Calculated properties

At the r2SCAN+U+rVV10 level, Rb2Cu2Cl5 (Ima2) shows an energy above hull of 18 meV/atom, a states at Fermi level of 0.26 per eV per atom, an unenhanced Sommerfeld coefficient of 5.58 mJ/(mol K²) and a density of 3.37 g/cm³.
At the DFT-r2SCAN level, CrRh2Al8 (Immm) shows an energy above hull of 37 meV/atom, a cohesive energy of 4.46 eV/atom, a states at Fermi level of 0.17 per eV per atom, an unenhanced Sommerfeld coefficient of 4.4 mJ/(mol K²) and a density of 4.86 g/cm³.
At the DFT-r2SCAN level, Ti4AgN2 (Cmcm) shows an energy above hull of 113 meV/atom, a cohesive energy of 5.59 eV/atom, a states at Fermi level of 0.44 per eV per atom, an unenhanced Sommerfeld coefficient of 7.21 mJ/(mol K²) and a density of 6.08 g/cm³.
According to DFT-r2SCAN, Ag4Se2S (C2/m) has an energy above hull of 64 meV/atom, a cohesive energy of 2.84 eV/atom, a states at Fermi level of 0.15 per eV per atom, an unenhanced Sommerfeld coefficient of 2.52 mJ/(mol K²) and a density of 7.06 g/cm³.